Simulation summary

In3Se2S (Cm), 2D sheet, 1 layer | SevenNet-0+D3(BJ) (machine-learned potential) | cleavage energy 0.28 J m⁻²
SnZrF6 (P2/c), 2D sheet, 1 layer | rev-vdW-DF2 | cleavage energy 0.41 J m⁻²